DFT results

1. MgHf2Nb [P4/mmm, No. 123]: r2SCAN abs(C_Q) for Hf 719 MHz, maximum hafnium nuclear quadrupole resonance (NQR) frequency 154 MHz, electric field gradient V_zz at Nb 8.99 ×10²¹ V/m², EFG asymmetry parameter η at the Nb site 0.00, abs(C_Q) for Nb 69.6 MHz, maximum niobium nuclear quadrupole resonance (NQR) frequency 11.6 MHz
2. LiMgIn2Br5 [Cmc21, No. 36]: r2SCAN+rVV10 abs(C_Q) for Mg 1.47 MHz, maximum magnesium nuclear quadrupole resonance (NQR) frequency 0.440 MHz